[PBEsol+DMFT] orthorhombic gersdorffite (NiAsS): Sommerfeld coefficient γ = 5.787 mJ/(mol K²)
[PBEsol+DMFT] Ru2MgGe2 [I4/mmm], (100)-oriented surface, slab thickness = 4.2 Å: Sommerfeld coefficient γ = 20.620 mJ/(mol K²)